compound	space group	case	functional	result
CuAlSnS4	I-4	-	HISS	lowest optical-branch frequency at the BZ center (negative for an imaginary mode) 91.22 cm-1
CaLaPt2	Amm2	-	PBEsol + SOC	Drude plasma frequency in the a direction 4.2 eV; Drude plasma frequency along b 4.1 eV; ħω_p,c 3.5 eV
BaMgAl2Sn	Imm2	-	r²SCAN	ΔHf -0.36 eV atom⁻¹
Sn5TeSe4	C2/m, no. 12	-	HSE06 + SOC	number density of carriers of each sign without doping at 300 K 6.5e+17 cm^-3; number density of carriers of each sign without doping at 600 K 7.5e+18 cm^-3; number density of carriers of each sign without doping at 900 K 2.3e+19 cm^-3
PmTeCl	P4/nmm, no. 129	-	r²SCAN+rVV10	electron effective mass for density of states calculations 0.42 m_e; effective density of states at the conduction band edge at 300 K 6.8e+18 cm^-3; energy separation to the next conduction band 1.28 eV; hole effective mass 0.43 m_e; valence band DOS mass 1.1 m_e; valence band effective density of states Nv at 300 K 2.9e+19 cm^-3
Si(111) with a LaTe overlayer	-	-	r²SCAN	γ_int 0.51 J m⁻²
Sr2CaCu6B6O18	C2, no. 5	-	r²SCAN+U	average partial charge on strontium by Bader partitioning 1.69 e; average partial charge on calcium by Bader partitioning 1.68 e; average partial charge on copper by Bader partitioning 1.19 e; average partial charge on boron by Bader partitioning 2.41 e; average partial charge on oxygen by Bader partitioning -1.48 e
FeMg30BaO32	P4/mmm, no. 123	-	r²SCAN+U	mean Ba Bader volume 18.1 Å^3; mean Mg Bader volume 4.6 Å^3; mean Fe Bader volume 9.0 Å^3; mean O Bader volume 14.4 Å^3
Co3Fe2Ca2C4	Fmmm, no. 69	-	r²SCAN	elastic constant C11 421 GPa; elastic constant C12 104 GPa; elastic constant C13 94.4 GPa; elastic constant C22 281 GPa; elastic constant C23 132 GPa; elastic constant C33 442 GPa
Zn4HfMg	P6/mmm, no. 191	-	r²SCAN	average partial charge on magnesium by Bader partitioning 1.56 e; average partial charge on hafnium by Bader partitioning 1.32 e; average partial charge on zinc by Bader partitioning -0.72 e
TiZr2C3	P-3m1, no. 164	-	r²SCAN	interband ε2 at 0.5 eV 33; interband ε2 at 0.75 eV 33; interband ε2 at 1 eV 25; interband ε2 at 1.25 eV 20; interband ε2 at 1.5 eV 18; interband ε2 at 2 eV 16
WZn2MgN4	I-42m, no. 121	-	HSE	computed bandgap energy 3.60 eV
CaGe3Cl8	Cm	-	r²SCAN+rVV10	cell volume per atom 29.6 Å³ per atom
PtAu4In	P-6m2	-	r²SCAN	D(E) averaged from about 0.2 eV below to about 0.2 eV above EF 0.367 states/eV per atom
Cs2RbTl3Cl6	C2/m	-	r²SCAN+rVV10 shifted to the HSE06 gap	static refractive index n(0) 1.80; electronic dielectric constant 3.23; optical constant n at 589 nm 1.84; optical birefringence (λ → ∞) 0.013; birefringence at 589 nm 0.014; Abbe number Vd 27
zinc-blende BeS	F-43m	Be migration by the interstitial mechanism, charge: 2, path: the easiest	r²SCAN on a learned potential's paths	E_mig 0.82 eV